First-principles data

crystal  symmetry  case  functional  remark  result
monoclinic NpSnBr₆  C2/m  -  r²SCAN+rVV10  -  E above hull 57 meV per atom; E_coh 3.47 eV atom⁻¹; mass density 4.98 g/cc; formation energy E_f calculated with spin–orbit coupling (SOC) -1.299 eV atom⁻¹
tetragonal Ti₂VGa  P4/mmm  -  DFT (r2SCAN)  -  elastic shear modulus 44.4 GPa; E 119 GPa; negative ratio of transverse to axial strain 0.35; mass density 5.75 g/cc; bulk modulus under hydrostatic loading 130 GPa; universal anisotropy index A^U 3.2
(022̄1)-oriented rhombohedral La₂MgGeO₆ surface  R3̄  -  DFT (r2SCAN)  -  surface energy 1.45 J m-2
monoclinic Zr₃Fe₂Pd₂As₄  Pm  -  DFT (r2SCAN)  -  bulk modulus B_0 122 GPa
Cu8Ag  Immm  -  DFT (r2SCAN)  -  ratio of absorption cross-section to particle volume for a small sphere suspended in water at wavelengths of 400 to 700 nm 29 μm²/μm³; ratio of absorption cross-section to particle volume for a small sphere suspended in water at wavelengths of 700 to 1350 nm 1.1 μm²/μm³
tetragonal scandium monotelluride  P4/nmm  -  r²SCAN+rVV10  -  theoretical band gap 0.00 eV
Li3FeH7  Cm  -  hybrid DFT (HSE06)  -  theoretical band gap 4.41 eV
Li2InBr3  P-4m2  -  r²SCAN+rVV10  -  m_e* in the ab plane 0.34 m_0; m_e*[001] 0.70 m_0
tetragonal Y₂ScSi₂  P4/mbm  -  DFT (r2SCAN)  -  L* 74; CIELAB red-green coordinate a* 0.00; CIELAB b* -2; chroma (C*_ab) 2
monoclinic perovskite bismuth scandate  -  -  DFT (r2SCAN)  -  Bi 6s electron count per atom (filled states) 1.7; centroid of the occupied Bi 6s PDOS (E_VBM = 0) -7.95 eV; Bi 6p electron count per atom (filled states) 1.4; centroid of the occupied Bi 6p PDOS (E_VBM = 0) -3.20 eV; Sc 3d electron count per atom (filled states) 1.2; centroid of the occupied Sc 3d PDOS (E_VBM = 0) -2.65 eV
tetragonal NbZn₂Al  P4/mmm  -  DFT-LDA  -  N(E) within ~0.2 eV of E_F 0.230 states/eV per atom; average band velocity magnitude at E_F 6.750 10⁵ m/s
monoclinic Tl₃HoSb₂Se₆  C2/m  -  r²SCAN+rVV10  -  Tl 6s electron count per atom (filled states) 1.9; centroid of the occupied Tl 6s PDOS (E_VBM = 0) -4.75 eV; Tl 6p electron count per atom (filled states) 1.0; Ho 5d electron count per atom (filled states) 1.8; Sb 5s electron count per atom (filled states) 1.9; centroid of the occupied Sb 5s PDOS (E_VBM = 0) -8.18 eV
orthorhombic Cu₂HgGeSe₂Te₂  Fmm2  -0.8% isotropic strain within the (010) plane  DFT (r2SCAN)  -  lowest Γ-point phonon frequency excluding acoustic modes (imaginary reported as negative) 29.06 cm⁻¹
Cs2NbF6  C2/m  -  DFT (r2SCAN)  -  saturation magnetisation μ_0M_s 0.067 T
cubic ordered Hg₀.₂₅Zn₀.₇₅S  P4̄3m  -  DFT (r2SCAN)  -  E above hull 25 meV per atom; E_coh 2.86 eV atom⁻¹; mass density 5.18 g/cc; formation energy E_f calculated with spin–orbit coupling (SOC) -0.776 eV atom⁻¹
orthorhombic Sr₂ZrTe₄  Pbam  -  r²SCAN+rVV10  has imaginary modes; without LO-TO splitting  highest phonon wavenumber at q = 0 (without LO–TO splitting) 202 cm⁻¹
monoclinic ordered Sc₂Hf₀.₅Zr₀.₅  C2/c  -  DFT (r2SCAN)  metallic, and in good metals electrons carry most of the heat  Pugh's ratio B/G 1.80; longitudinal acoustic velocity 4.77 km/s; transverse elastic wave velocity v_t 2.70 km/s; mean sound velocity v_m 3.00 km/s; T_D 309 K; lower limit of lattice thermal conductivity 0.68 W m-1 K-1
CaTiVIr2  I-4m2  193Ir Mössbauer spectrum  DFT (r2SCAN)  -  δ(Ir) relative to metallic Ir 3.00 mm/s
Cmc21 ZrGeTe4(010) on Cmce Bi2TeO6(010)  -  -  r²SCAN+rVV10 with HSE06 band edges  -  VBM of ZrGeTe₄ relative to Bi₂TeO₆ 2.61 eV; CBM of ZrGeTe₄ relative to Bi₂TeO₆ 0.279 eV
orthorhombic VRuRhPt  Pmmm  -  DFT (r2SCAN)  -  ρλ along the worst axis 11.7 ×10⁻¹⁶ Ω m²
LiCa2C3H  P4/mbm  H vacancy  r²SCAN with HSE06 band edges  -  free-to-bound emission linewidth at 300 K (hole capture in charge state -1) 0.42 eV
triclinic AgBSe₂  P1̄  -  r²SCAN+rVV10  -  stiffness coefficient c11 33.7 GPa; stiffness coefficient c12 14.1 GPa; stiffness coefficient c13 7.4 GPa; stiffness coefficient c22 48.4 GPa; stiffness coefficient c23 9.9 GPa; stiffness coefficient c33 22.4 GPa
triclinic Hg₆S₂TeSe₃  P1  -  DFT (PBEsol)  -  bulk modulus B_0 52 GPa
Ti2SbN  P63/mmc  -  DFT (r2SCAN)  -  shortest Ti–N bond length 2.13 Å; shortest Ti–Sb bond length 2.86 Å